Computed values

Crystal & Symmetry & Method & Remark & Result \\
\hline
CsZnScSeS2 & Cmc21 & hybrid DFT (HSE06) & - & total magnetic moment 0.00 μB/formula unit \\
MnPt4Ni5 & P4/m & hybrid DFT (HSE06) & another spin order may be lower & total spin moment per formula unit 10.32 μB \\
Cs2KMoBr6 & Fm-3m & DFT (r2SCAN) & other calculations of this phase find no net moment & magnetic moment 3.0 μB/formula unit \\
CaSnSe2 & I41/amd & r2SCANh & - & total spin moment 0.00 μB/formula unit \\
CsPt2In & I-42d & DFT (r2SCAN) & - & total magnetic moment 0.00 μB per formula unit \\
Nb6FeAl & Pm-3 & DFT (r2SCAN) & - & net magnetic moment 0.00 μB per formula unit \\
Fe3S4 & F-43m & LDA+U & another spin order may be lower & magnetic moment 6.25 μB/formula unit \\
Ru2Co & P-3m1 & RPBE & other calculations of this phase find no net moment & magnetic moment per formula unit 1.34 μB \\
Sr4Mn9O17 & C2 & DFT (r2SCAN) & another spin order may be lower & net magnetic moment 36.99 μB/formula unit \\
Be3As2 & I-42d & r2SCAN+rVV10 & - & net moment 0.00 μB per formula unit \\
Dy3Ni4Sn4 & Immm & DFT (r2SCAN) & 4f moments left out & total magnetic moment 0.00 μB per formula unit \\
Nd6Dy9H4O15F11 & Cm & DFT (r2SCAN) & 4f moments left out & total magnetic moment 0.00 μB/formula unit \\
NiPO4 & I41md & DFT (LDA) & another spin order may be lower & magnetic moment 1.00 μB per formula unit \\
Ba3Ta5O15 & P4/mbm & hybrid DFT (HSE06) & - & net moment 0.00 μB/formula unit \\
RuCo2NiGe2 & P3m1 & DFT (LDA) & another spin order may be lower & magnetic moment 0.63 μB per formula unit \\
Th2CoNi & Amm2 & DFT (r2SCAN) & - & magnetic moment 0.00 μB/formula unit \\
Co4NiRh2Pt2 & C2/m & DFT (r2SCAN) & - & net magnetic moment 11.6 μB/formula unit \\
MoCr7 & R-3m & DFT (r2SCAN) & - & total magnetic moment 0.00 μB/formula unit \\
GaBP2 & I-42d & DFT (r2SCAN) & - & total magnetic moment 0.00 μB per formula unit \\
VS & Pmmn & r2SCAN+rVV10 & - & magnetic moment 0.00 μB/formula unit \\
lautite (CuAsS) & - & r2SCAN+rVV10 & - & net moment per formula unit 0.00 μB \\
MnPd3Al2 & P-3m1 & DFT (r2SCAN) & - & net moment per formula unit 0.00 μB \\
Dy6TlSi2 & P-62m & DFT (r2SCAN) & 4f moments left out & net moment per formula unit 4.98 μB \\
Y6CoRh5 & Cmmm & DFT (r2SCAN) & - & magnetic moment 0.55 μB/formula unit \\
beryl (Be3Al2Si6O18) & - & DFT (r2SCAN) & - & total spin moment 0.00 μB/formula unit \\
Li2BeH4 & Pmn21 & DFT (r2SCAN) & - & net magnetic moment 0.00 μB/formula unit \\
Al2CS & I-42d & DFT (r2SCAN) & - & magnetic moment 0.00 μB per formula unit \\
MnBe5Te6 & Cm & SCAN+rVV10 & another spin order may be lower & total spin moment 5.00 μB per formula unit \\
benitoite-type BaZrSi3O9 & - & DFT (r2SCAN) & - & total spin moment 0.00 μB/formula unit \\
Ta2MnVPt4 & Cmmm & PBEsol+SOC & another spin order may be lower & magnetic moment 2.25 μB per formula unit \\
Ba2BeP2 & Pmmn & r2SCAN+rVV10 & - & magnetic moment per formula unit 0.00 μB \\
Ta2TcOs & Fm-3m & DFT (r2SCAN) & - & net magnetic moment 0.00 μB per formula unit \\